| Compound | Symmetry | Theory | Remark | Magnetic moment [μB/formula unit] |
|---|---|---|---|---|
| Hf$_7$O$_8$N$_4$ | P$\bar{1}$, No. 2 | DFT-r2SCAN | - | 0.00 |
| GaMn$_2$S$_4$ | Fd$\bar{3}$m, No. 227 | DFT-r2SCAN | not the ground state | 8.95 |
| AgInCl5 | C2/c | r2SCAN+rVV10 | - | 0.00 |
| Al$_7$Ag$_{16}$SbB$_8$O$_{32}$ | I$\bar{4}$, No. 82 | DFT-HSE06 | - | 0.00 |
| GeI4 | P21/c | r2SCAN+rVV10 | - | 0.00 |
| KCdNiF6 | Imma | DFT-r2SCAN | - | 0.00 |
| ZrSc$_2$O | Cmmm, No. 65 | DFT-r2SCAN | - | 0.00 |
| FrRuF6 | R-3m | r2SCAN+SOC | other calculations of this phase find no net moment | 2.99 |
| Cs$_4$Te$_3$SeS$_2$ | P1, No. 1 | r2SCAN+rVV10 | - | 0.00 |
| AcSi$_2$P$_2$N$_7$ | Pmn2$_1$, No. 31 | DFT-r2SCAN | - | 0.00 |
| GdRhBi | F-43m | DFT-r2SCAN | - | 7.6 |
| Hf2Ti3Bi | Fmmm | DFT-r2SCAN | - | 0.00 |
| PdFe$_4$Sc$_5$ | P4/mmm, No. 123 | DFT-r2SCAN | another spin order may be lower | 6.06 |
| PdBrF | P2$_1$, No. 4 | rev-vdW-DF2 | - | 0.00 |
| Fe$_2$BC$_3$ | Fmm2, No. 42 | DFT (LDA) | another spin order may be lower | 3.78 |
| Co$_{10}$TiTa | Pmmm, No. 47 | DFT (LDA) | another spin order may be lower | 9.77 |